Simulation summary

Task: estimate the DFT (PBEsol) result for Hf2NbO6 [#136].
Answer: unit cell volume (18 atoms) 218.6 Å³ and volume per atom 12.14 Å³

Task: estimate the TM result for La2Ba2O5 [#123].
Answer: unit cell volume (Z = 1) 182.5 Å³

Task: estimate the SOGGA result for Ga3CuSb2Te2 [#115].
Answer: unit cell volume 219.0 Å³, number of formula units Z 1 and volume per atom 27.38 Å³

Q: What does r2SCAN+rVV10 give for Pb2SrBaO6 [#26]?
A: The unit cell volume (20 atoms) is 302.8 Å³ and the volume per atom is 15.14 Å³.

Task: estimate the PET-OMat-S (machine-learned potential) result for Al3GaN4 [#215].
Answer: unit cell volume 87.39 Å³ and number of formula units Z 1

Task: estimate the DFT-LDA result for ZrSiSe (zirconium silicon selenide) [#129].
Answer: unit cell volume 105.4 Å³ and number of formula units Z 2

Task: estimate the PBE+D3(BJ) result for SnVS2Se2 [#164].
Answer: unit cell volume (Z = 1) 125.7 Å³

Task: estimate the DFT (PBEsol) result for RuKO3 [#14] (remark: doubtful: the cell isn't fully relaxed).
Answer: unit cell volume (20 atoms) 392.7 Å³ and volume per atom 19.63 Å³

Q: What does PBE+D3 give for AlGa3As2PSb [#6]?
A: The unit cell volume is 194.2 Å³, the number of atoms in the cell is 8 and the volume per atom is 24.27 Å³.

Task: estimate the DFT (PBEsol) result for NbTiC2 [#141].
Answer: unit cell volume (16 atoms) 167.7 Å³

Q: What does RPBE give for Sn2K2S5 [#15]?
A: The unit cell volume is 1074 Å³, the number of atoms in the cell is 36 and the volume per atom is 29.84 Å³.

Q: What does DFT (PBEsol) give for Ru3Pt3Hf2 [#47]?
A: The unit cell volume is 121.4 Å³, the number of atoms in the cell is 8 and the volume per atom is 15.18 Å³.